Computed values

Task: estimate the r²SCAN+rVV10 with HSE06 band edges result for an oxygen vacancy defect in β-V2O5 (on the 2e position, fractional coordinates 0.68, 0.25, 0.0) (remark: further charges may be stable).
Answer: charge-state transition level (2+/1+) referenced to the VBM 2.12 eV and charge-state transition level (2+/1+) under the CBM 0.77 eV

Q: What does HSE06 give for oxygen on the phosphorus site in Ga4AsP3 [P-43m, cubic]?
A: The charge-state transition level (1+/1-) referenced to the VBM is 1.17 eV and the charge-state transition level (1+/1-) under the CBM is 0.78 eV.

Task: estimate the DD-RSH-CAM result for a nitrogen vacancy defect in ScAl7N8 (scandium aluminum nitride) [Cm, monoclinic] (at (0.76, 0, 0.65), Wyckoff 2a) (remark: further charges may be stable).
Answer: charge-state transition level (0/1-) referenced to the VBM 4.88 eV, charge-state transition level (0/1-) under the CBM 1.19 eV, charge-state transition level (1-/2-) referenced to the VBM 5.70 eV and charge-state transition level (1-/2-) under the CBM 0.37 eV

Q: What does HSE06 give for terbium on the silver site in In2Ag2Te3S [C2, monoclinic] (remark: further charges may be stable; 4f levels left out)?
A: The charge-state transition level (2+/1+) referenced to the VBM is 1.02 eV, the charge-state transition level (2+/1+) under the CBM is 0.04 eV, the charge-state transition level (1+/0) referenced to the VBM is 1.05 eV and the charge-state transition level (1+/0) under the CBM is 0.01 eV.